Simulation summary

r2SCAN predicts that FrAuGa (Cmce) has a localised surface plasmon Q factor (−ε_1/ε_2) for 633 nm light of 0.09, a total solar absorptance of an opaque surface of 54 %, a luminous transmittance of a 10 nm thick film of 46 %, a bandwidth of hyperbolic dispersion of 0.00 eV and a mean interband ε″ (800–2500 nm) of 26.